Compound, Space group, Case, Theory, Result, lab value
Bi2SbTe3Y6 (001), C2/m, "top layer a half layer of Te, then Y and Bi", r2SCAN+rVV10, change in distance of the outermost Te atoms from the slab midplane on relaxation 0.02 angstrom, -
AlGd2Ge6, C2/m, -, r2SCAN, Gd-5d N(E_F) per eV per Gd atom 0.38; Gd-4f N(E_F) per eV per Gd atom 0.061; Al-3p N(E_F) per eV per Al atom 0.064; Ge-4s N(E_F) per eV per Ge atom 0.042; Ge-4p N(E_F) per eV per Ge atom 0.16, -
(NH3OH)Cl, P21/c, -, r2SCAN+rVV10, heat of formation -0.59 eV per atom, "formation enthalpy -74 kcal/mol (solid, 298 K)"
Br6InRbSn, P312, -, HSE06, calculated direct gap E_g^dir 3.16 eV; calculated band gap with SOC 2.73 eV; calculated lowest direct energy gap with spin–orbit effects 3.12 eV, -